First-principles data

| Crystal | Symmetry | Theory | Result |
|---|---|---|---|
| AgCuSn2 | #187 | DFT-PBEsol | unit cell volume 162.4 Å³; number of formula units Z 2 |
| CsRbThPbS4 | #10 | MS0 | unit cell volume (8 atoms) 250.7 Å³ |